## trigonal Rb2SnAs2Se6 (0001) surface in P-3
band alignment in G0W0 (on r2SCAN's bands) results
surface ionisation potential of the most stable crystal face from one-shot GW: 4.64 eV
surface electron affinity χ at the G_0W_0 level: 3.24 eV